At the r2SCAN level, CdHg₃Zn₃Te₇ (space group R3m) shows an average electron effective mass of 0.04 m₀.

According to r2SCAN+D3(BJ), MoSeTe (space group P6₃mc) has an average electron effective mass of 0.55 m₀.

According to r2SCAN+rVV10, Sr₅Bi₃N (space group I4/mcm) has an average electron effective mass of 0.61 m₀.

At the r2SCAN level, Li₃Y₂NpSe₆ (space group C2/m) shows an average electron effective mass of 0.43 m₀.

According to WC, KNbO₃ (space group Amm2) (+1.5% shear deformation between [001] and [100]) (remark: doubtful: the cells may differ in a second way, such as a distortion that only some of them made, so their differences needn't come from the stated change) has an average electron effective mass of 0.56 m₀.

According to r2SCAN+rVV10, NaPrO₂ (space group I4₁/amd) has an average electron effective mass of 0.42 m₀.

At the PBEsol+U level, MgZn₂Al₂O₆ (space group R3m) shows an average electron effective mass of 0.31 m₀.

According to r2SCAN, CaH₄P₂O₈ (space group P-1) has an average electron effective mass of 0.55 m₀.

At the TASK level, CdZn₂Se₂Te (space group P3m1) (fixed MgZn₂Se₂Te cell) shows an average electron effective mass of 0.16 m₀.

At the r2SCAN+U level, TlHgCrF₆ (space group P312) shows an average electron effective mass of 1.10 m₀.

At the r2SCAN level, Rb₂Sb₂STe₂Se (space group P1) shows an average electron effective mass of 0.54 m₀.

According to PBEsol, Cs2KIrO6 (space group Fm-3m) has an average electron effective mass of 1.04 m₀.

At the r2SCAN level, AgScSe₂ (space group P-42₁m) shows an average electron effective mass of 1.20 m₀.

According to LDA, SrCa3O12 (space group C2) has an average electron effective mass of 1.50 m₀.

According to r2SCAN, Ba₂PbAmO₆ (space group P-1) has an average electron effective mass of 0.65 m₀.

According to r2SCAN, Rb₂LaPrO₄ (space group P2/m) has an average electron effective mass of 0.69 m₀.

According to r2SCAN, Na₂CaHgF₆ (space group R3) has an average electron effective mass of 0.77 m₀.

According to r2SCAN, Li₃Pa₂PuSe₆ (space group C2/m) has an average electron effective mass of 2.30 m₀.

According to r2SCAN+D3(BJ), Si₈H₁₉AlCl₂N₂ (space group P2₁) (remark: doubtful) has an average electron effective mass of 2.41 m₀.

According to r2SCAN, La₂H₂TeSe (space group P-3m1) has an average electron effective mass of 0.42 m₀.

According to PBEsol, Ca₃YNP₂ (space group Immm) has an average electron effective mass of 0.24 m₀.

At the r2SCAN level, YInGa2S6 (space group C2/c) shows an average electron effective mass of 0.32 m₀.

At the r2SCAN+D3(BJ) level, MgHgSiGeAs₄ (space group I-4) shows an average electron effective mass of 0.07 m₀.

According to r2SCAN+D3(BJ), BaCaW₂S₈ (space group I-4) has an average electron effective mass of 1.03 m₀.